Computed values

Compound	Space group	Theory	Result
C₁₁H₁₇N₅O₅	C2	r2SCAN+rVV10	unit-cell volume 1272 Å³; number of formula units Z 4
WRh₃Al₄	Pmmm	SevenNet-l3i5 (machine-learned potential)	unit-cell volume 112.4 Å³; number of formula units Z 1
Ra₂RuH₆	Fm3̄m	r2SCAN+rVV10	unit-cell volume (Z = 4) 551.9 Å³; volume per atom 15.33 Å³
C14 ScFe₂	-	r2SCAN+D4	unit-cell volume (Z = 4) 173.5 Å³
K2TaNbS6	Fm-3m	SevenNet-0 (machine-learned potential)	unit-cell volume 911.1 Å³; number of formula units Z 4
LuN	F4̄3m	PET-MAD-S 1.6 (machine-learned potential)	unit-cell volume 131.1 Å³; number of formula units Z 4
HfN	P63mc	PBEsol	unit-cell volume (Z = 2) 58.14 Å³; volume per atom 14.53 Å³
Rh₄SbTe₃	Pm	r²SCAN	unit-cell volume 164.9 Å³; number of atoms in the cell 8
Ba2ZrTiO6	P4mm	PBE	unit-cell volume (10 atoms) 142.1 Å³
RuPtPdCu	F-43m	r²SCAN	unit-cell volume 232.0 Å³; number of atoms in the cell 16
Ag₃SF₂	C2/m	SevenNet-0 (machine-learned potential)	unit-cell volume (Z = 2) 201.9 Å³
Tl2SnBr6	Fm-3m	r²SCAN	unit-cell volume (Z = 4) 1175 Å³; volume per atom 32.65 Å³
PtGeSe	P2₁3	r²SCAN	unit-cell volume (Z = 4) 222.7 Å³
Fe₃Pt₆Ni₂Ag	C2/m	MACE-MPA-0 (machine-learned potential)	unit-cell volume 343.3 Å³; number of formula units Z 2
Ni₄BC	I422	HSE06	unit-cell volume (Z = 2) 101.1 Å³
Mn₂OS	P4̄m2	PBE	unit-cell volume (4 atoms) 62.32 Å³